Computed values

Calculations on half-Heusler ZnLiP with r2SCAN meta-GGA yield a unit-cell volume (Z = 4) of 186.0 Å³ and a volume per atom of 15.50 Å³.
Calculations on YLaNa2Te2S2 (#10) with r2SCAN meta-GGA yield a unit-cell volume (8 atoms) of 235.4 Å³ and a volume per atom of 29.43 Å³.
Calculations on TaW2SiMo2 (#139) with r2SCAN meta-GGA yield a unit-cell volume of 373.1 Å³ and a number of atoms in the cell of 24.
Calculations on InLiO2 (#166) with HSE06 hybrid DFT yield a unit-cell volume (hexagonal axes, 12 atoms) of 130.4 Å³.
Calculations on TiSi2O6 (#5) with r2SCAN meta-GGA yield a unit-cell volume of 258.0 Å³, a number of atoms in the cell of 18 and a volume per atom of 14.33 Å³.
Calculations on Ir2RuNi (#139) with r2SCAN meta-GGA yield a unit-cell volume (8 atoms) of 105.6 Å³.
With r2SCAN+rVV10, we obtain for Tl2S (#227) a unit-cell volume (Z = 16) of 1442 Å³.
Calculations on CaPdAu4 (F-43m) with HSE06 hybrid DFT yield a unit-cell volume of 468.1 Å³ and a number of atoms in the cell of 24.